Within r2SCAN-L, trigonal Be3Zn3Se5Te (P3m1, #156) is found to have a volume of the conventional unit cell of 252.3 Å³ and a number of formula units Z of 1.

Within PBE, tetragonal LaIr2B2C (I4/mmm, #139) is found to have a volume of the unit cell (12 atoms) of 159.0 Å³ and a volume per atom of 13.25 Å³.

Within PBEsol, VTiSi2 (Pmmm) is found to have a unit cell volume (Z = 1) of 53.65 Å³ and a volume per atom of 13.41 Å³.

tetragonal LaGaO3 (lanthanum gallate) (I4/mcm, #140) was studied in SevenNet-0 (machine-learned potential), where its unit cell volume (20 atoms) equals 241.6 Å³ and its volume per atom equals 12.08 Å³.

Within r2SCAN+rVV10, cubic Pb2SnTiO6 (Fm-3m, #225) is found to have a cell volume (Z = 4) of 507.6 Å³.

trigonal Rb2SnF6 (rubidium hexafluorostannate) (P-3m1, #164) was studied in r²SCAN, where its unit cell volume (Z = 1) equals 151.4 Å³ and its volume per atom equals 16.82 Å³.

orthorhombic NbRuIrCo (Pmmm, #47) was studied in PBEsol, where its unit cell volume equals 54.16 Å³, its number of atoms in the cell equals 4 and its volume per atom equals 13.54 Å³.

Within r²SCAN, orthorhombic Y2Ag2Al3 (Cmcm, #63) is found to have a volume of the conventional unit cell of 594.4 Å³ and a number of formula units Z of 4.

orthorhombic GeSiO4 (C222_1, #20) was studied in PBEsol, where its unit cell volume equals 351.4 Å³ and its number of formula units Z equals 4.

Within PBEsol, Zr4Mn (I4/m) is found to have a unit-cell volume of 195.4 Å³ and a number of atoms in the cell of 10.

AgAlS2 (P3m1) was studied in r²SCAN, where its unit cell volume (Z = 1) equals 73.40 Å³.

Within r²SCAN, monoclinic Ni4InSb (C2/m, #12) is found to have a unit cell volume (12 atoms) of 163.5 Å³ and a volume per atom of 13.63 Å³.

Co2FeRuS5 (I-4) was studied in r2SCAN+rVV10, where its unit cell volume (Z = 16) equals 2236 Å³.

orthorhombic Cu2CdSiSe4 (Pmn2_1, #31) was studied in r²SCAN, where its unit-cell volume (16 atoms) equals 357.9 Å³ and its volume per atom equals 22.37 Å³.

HfVO4 (P2/c) was studied in r²SCAN, where its unit cell volume equals 123.1 Å³, its number of formula units Z equals 2 and its volume per atom equals 10.26 Å³.

rhombohedral Ni3TeO6 (nickel orthotellurate) (R3, #146) was studied in PBE+U, where its unit cell volume (hexagonal axes, 30 atoms) equals 322.2 Å³.

Within MACE-MPA-0 (machine-learned potential), orthorhombic HfGe3O8 (Immm, #71) is found to have a unit cell volume (Z = 2) of 251.3 Å³.

monoclinic CdZn3O4 (Cm, #8) was studied in SevenNet-l3i5 (machine-learned potential), where its unit-cell volume equals 216.0 Å³ and its number of formula units Z equals 2.

tetragonal Ru2NiPdSi2 (P4/mmm, #123) was studied in r²SCAN, where its cell volume equals 76.30 Å³, its number of formula units Z equals 1 and its volume per atom equals 12.72 Å³.

Within r²SCAN, orthorhombic Cs8AgAuBr6 (Immm, #71) is found to have a conventional cell volume of 1586 Å³ and a number of atoms in the cell of 32.

Within TM, tetragonal InMoIr2 (P4/mmm, #123) is found to have a cell volume V (4 atoms) of 62.46 Å³.

Within r2SCAN+rVV10, tetragonal Pb2ZrTiO6 (PZT 50/50) (P4mm, #99) is found to have a unit-cell volume (10 atoms) of 135.7 Å³ and a volume per atom of 13.57 Å³.

Within N12, KTlI2 (R-3m) is found to have a volume of the unit cell (hexagonal axes, 12 atoms) of 535.0 Å³.

Within PBEsol, monoclinic Ti4Ta4W3 (C2/m, #12) is found to have a volume of the unit cell (22 atoms) of 364.3 Å³.

trigonal In4GaB3Sb8 (P3m1, #156) was studied in PBEsol, where its unit-cell volume equals 431.0 Å³ and its number of atoms in the cell equals 16.

tetragonal BaMgRh2N2 (P4/mmm, #123) was studied in PET-OMAD-S (machine-learned potential), where its cell volume equals 104.7 Å³, its number of formula units Z equals 1 and its volume per atom equals 17.46 Å³.

Within r2SCAN-L, cubic Ta5Ti3 (Im-3m, #229) is found to have a volume of the unit cell of 283.5 Å³ and a number of formula units Z of 2.

Hf3Ge2 (P4/mbm) was studied in PBEsol, where its cell volume (10 atoms) equals 183.2 Å³.

trigonal CaLaPd2As2 (P-3m1, #164) was studied in r2SCAN-L, where its unit cell volume (Z = 1) equals 131.9 Å³ and its volume per atom equals 21.98 Å³.

tetragonal AuAg4 (I4/m, #87) was studied in LDA, where its volume of the conventional unit cell (10 atoms) equals 161.8 Å³.

Within LDA, cubic Ti6Ga2O (Fm-3m, #225) is found to have a conventional cell volume of 504.0 Å³ and a number of atoms in the cell of 36.

orthorhombic MgB4 (magnesium tetraboride) (Pnma, #62) was studied in r²SCAN, where its unit cell volume equals 177.4 Å³ and its number of formula units Z equals 4.